Q: What does DFT-HSE06 give for sodium chromium diphosphate (NaCrP2O7) (P21/c)?
A: The calculated Eg^dir is 5.22 eV.

Q: What does DFT-r2SCAN give for VPd2Au6 (C2/m) (remark: metallic, and in good metals electrons carry most of the heat)?
A: The K/μ is 3.97, the longitudinal speed of sound is 3.60 km/s, the shear sound velocity is 1.56 km/s, the average sound velocity is 1.76 km/s, the θD is 206 K and the minimum lattice thermal conductivity κ_min is 0.57 W/m·K.